{"compound": "triclinic CuMg₂(PO₄)₂", "space_group": "P1̄, no. 2", "method": "r2SCAN+U", "mean Bader effective charge QB of Cu [e]": 1.28, "mean Bader effective charge QB of Mg [e]": 1.78, "mean Bader effective charge QB of P [e]": 3.88, "mean Bader effective charge QB of O [e]": -1.58}
{"compound": "Nb", "space_group": "Im-3m", "method": "DFT-r2SCAN", "mean Bader effective charge QB of Nb [e]": 0.00}
{"compound": "rhombohedral Mg₄Pd₅Bi₄", "space_group": "R3m, no. 160", "method": "DFT-r2SCAN", "mean Bader effective charge QB of Mg [e]": 1.59, "mean Bader effective charge QB of Pd [e]": -1.12, "mean Bader effective charge QB of Bi [e]": -0.19}
{"compound": "monoclinic HgAs₂Cl₆", "space_group": "C2/c, no. 15", "method": "r2SCAN+rVV10", "mean Bader effective charge QB of Hg [e]": 0.17, "mean Bader effective charge QB of As [e]": 1.32, "mean Bader effective charge QB of Cl [e]": -0.47}
{"compound": "tetragonal KSr₂Ta₃O₁₀", "space_group": "P4/mmm, no. 123", "method": "DFT-r2SCAN", "mean Bader effective charge QB of K [e]": 0.91, "mean Bader effective charge QB of Sr [e]": 1.64, "mean Bader effective charge QB of Ta [e]": 2.97, "mean Bader effective charge QB of O [e]": -1.31}
{"compound": "triclinic C₁₉H₁₆ClNO", "space_group": "P1̄, no. 2", "method": "r2SCAN+rVV10", "mean Bader effective charge QB of C [e]": 0.10, "mean Bader effective charge QB of H [e]": 0.06, "mean Bader effective charge QB of O [e]": -1.16, "mean Bader effective charge QB of N [e]": -1.29, "mean Bader effective charge QB of Cl [e]": -0.26}
{"compound": "tetragonal La₂PdGa₈", "space_group": "P4/mmm, no. 123", "method": "DFT-r2SCAN", "mean Bader effective charge QB of La [e]": 1.25, "mean Bader effective charge QB of Pd [e]": -0.93, "mean Bader effective charge QB of Ga [e]": -0.20}
{"compound": "Sc2Ti3Ge4", "space_group": "P21/c", "method": "DFT-r2SCAN", "mean Bader effective charge QB of Sc [e]": 1.51, "mean Bader effective charge QB of Ti [e]": 1.21, "mean Bader effective charge QB of Ge [e]": -1.66}
{"compound": "tetragonal Hf₂Fe", "space_group": "I4/mcm, no. 140", "method": "DFT-r2SCAN", "mean Bader effective charge QB of Hf [e]": 0.91, "mean Bader effective charge QB of Fe [e]": -1.83}
{"compound": "Y5Fe2B6", "space_group": "R-3m", "method": "DFT-r2SCAN", "mean Bader effective charge QB of Y [e]": 1.16, "mean Bader effective charge QB of Fe [e]": -0.88, "mean Bader effective charge QB of B [e]": -0.65}
{"compound": "monoclinic RbMg(CO₃)₂", "space_group": "C2/c, no. 15", "method": "DFT-r2SCAN", "mean Bader effective charge QB of Rb [e]": 0.89, "mean Bader effective charge QB of Mg [e]": 1.80, "mean Bader effective charge QB of C [e]": 2.42, "mean Bader effective charge QB of O [e]": -1.26}
{"compound": "orthorhombic BaPd₃Sn", "space_group": "Imma, no. 74", "method": "DFT-r2SCAN", "mean Bader effective charge QB of Ba [e]": 1.35, "mean Bader effective charge QB of Pd [e]": -0.56, "mean Bader effective charge QB of Sn [e]": 0.33}
{"compound": "hexagonal Sr₄Mg₃Al₅", "space_group": "P6₃/mmc, no. 194", "method": "DFT-r2SCAN", "mean Bader effective charge QB of Sr [e]": 1.21, "mean Bader effective charge QB of Mg [e]": -0.20, "mean Bader effective charge QB of Al [e]": -0.85}
{"compound": "LaZnFe2O6", "space_group": "Pm", "method": "r2SCAN+U", "mean Bader effective charge QB of La [e]": 2.17, "mean Bader effective charge QB of Zn [e]": 1.34, "mean Bader effective charge QB of Fe [e]": 1.93, "mean Bader effective charge QB of O [e]": -1.23}
{"compound": "tetragonal Sr₂Ir₄SnGe₃", "space_group": "P4̄m2, no. 115", "method": "DFT-r2SCAN", "mean Bader effective charge QB of Sr [e]": 1.42, "mean Bader effective charge QB of Ir [e]": -1.08, "mean Bader effective charge QB of Sn [e]": 0.69, "mean Bader effective charge QB of Ge [e]": 0.27}
{"compound": "tetragonal CeRuIn₅", "space_group": "P4/mmm, no. 123", "method": "DFT-r2SCAN", "mean Bader effective charge QB of Ce [e]": 1.22, "mean Bader effective charge QB of Ru [e]": -0.90, "mean Bader effective charge QB of In [e]": -0.06}
{"compound": "monoclinic Sr₂InGe", "space_group": "P2₁/m, no. 11", "method": "DFT-r2SCAN", "mean Bader effective charge QB of Sr [e]": 1.33, "mean Bader effective charge QB of In [e]": -1.05, "mean Bader effective charge QB of Ge [e]": -1.61}
{"compound": "trigonal tungsten sulfoselenide (WSeS)", "space_group": "P3̄m1, no. 164", "method": "r2SCAN+rVV10", "mean Bader effective charge QB of W [e]": 1.31, "mean Bader effective charge QB of Se [e]": -0.57, "mean Bader effective charge QB of S [e]": -0.74}
{"compound": "tetragonal V₂Ru₅GaB₂", "space_group": "P4/mbm, no. 127", "method": "DFT-r2SCAN", "mean Bader effective charge QB of V [e]": 1.24, "mean Bader effective charge QB of Ru [e]": -0.50, "mean Bader effective charge QB of Ga [e]": 0.39, "mean Bader effective charge QB of B [e]": -0.18}
{"compound": "rhombohedral CsCr(NH₃)₆(ClO₄)₂Cl₂", "space_group": "R3̄, no. 148", "method": "r2SCAN+U+rVV10", "mean Bader effective charge QB of Cs [e]": 0.92, "mean Bader effective charge QB of Cr [e]": 1.79, "mean Bader effective charge QB of O [e]": -1.07, "mean Bader effective charge QB of N [e]": -1.21, "mean Bader effective charge QB of H [e]": 0.44, "mean Bader effective charge QB of Cl [e]": 1.28}
{"compound": "tetragonal Sr₂AgAu₃In₄", "space_group": "P4̄m2, no. 115", "method": "DFT-r2SCAN", "mean Bader effective charge QB of Sr [e]": 1.45, "mean Bader effective charge QB of Ag [e]": -0.47, "mean Bader effective charge QB of Au [e]": -1.18, "mean Bader effective charge QB of In [e]": 0.28}
{"compound": "monoclinic NbNi₄Ga", "space_group": "C2/m, no. 12", "method": "DFT-r2SCAN", "mean Bader effective charge QB of Nb [e]": 1.21, "mean Bader effective charge QB of Ni [e]": -0.34, "mean Bader effective charge QB of Ga [e]": 0.16}
{"compound": "tetragonal CoCuP", "space_group": "P4/nmm, no. 129", "method": "DFT-r2SCAN", "mean Bader effective charge QB of Co [e]": 0.13, "mean Bader effective charge QB of Cu [e]": 0.38, "mean Bader effective charge QB of P [e]": -0.52}
{"compound": "Y6PdP2Se3", "space_group": "C2/m", "method": "DFT-r2SCAN", "mean Bader effective charge QB of Y [e]": 1.77, "mean Bader effective charge QB of Pd [e]": -1.99, "mean Bader effective charge QB of P [e]": -2.04, "mean Bader effective charge QB of Se [e]": -1.52}